* monoclinic ordered Cd0.5Zn0.5Te0.75Se0.25 [C2]: r2SCAN and r2SCAN+rVV10 highest linear electro-optical (Pockels) coefficient 4.92 pm/V, maximum n³r 101 pm/V, maximum electro-optic figure of merit n³r/ε (ε along the field) 9.64 pm/V
* trigonal Sc2WO6 [P321]: r2SCAN meta-GGA highest linear electro-optical (Pockels) coefficient 0.96 pm/V, maximum n³r 10.6 pm/V, maximum electro-optic figure of merit n³r/ε (ε along the field) 0.34 pm/V
* CdZn4Te4Se [Imm2]: r2SCAN and r2SCAN+rVV10 highest linear electro-optical (Pockels) coefficient 4.40 pm/V, maximum n³r 91.8 pm/V, maximum electro-optic figure of merit n³r/ε (ε along the field) 8.92 pm/V
* SrP [P-62m]: r2SCAN and r2SCAN+rVV10 highest linear electro-optical (Pockels) coefficient 0.38 pm/V, maximum n³r 5.36 pm/V, maximum electro-optic figure of merit n³r/ε (ε along the field) 0.56 pm/V
* quartz-type BAsO4 [P3121]: r2SCAN meta-GGA highest linear electro-optical (Pockels) coefficient 0.95 pm/V, maximum n³r 5.00 pm/V, maximum electro-optic figure of merit n³r/ε (ε along the field) 0.77 pm/V
* orthorhombic Ga5P3Se2S [Pmm2]: r2SCAN meta-GGA highest linear electro-optical (Pockels) coefficient 2.70 pm/V, maximum n³r 60.1 pm/V, maximum electro-optic figure of merit n³r/ε (ε along the field) 5.37 pm/V